Formula; Space group; System; Method; Result
SnZnAg₂Te₄; I4̄2m; -; r²SCAN+rVV10; "principal component of the electric field gradient at the silver site -2.96 ×10²¹ V/m²; EFG asymmetry parameter η at the Ag site 0.00; principal component of the electric field gradient at the zinc site 0.47 ×10²¹ V/m²; EFG asymmetry parameter η at the Zn site 0.00; absolute value of eQV_zz/h at the zinc nucleus 1.37 MHz; frequency of the uppermost Zn NQR line 0.412 MHz"
GaSr₂SiP; P2₁/m; B replacing Si (BSi); r²SCAN+rVV10 with HSE06 band edges; "number of unpaired electrons per defect of charge 0 1; number of unpaired electrons per defect of charge -1 0.00"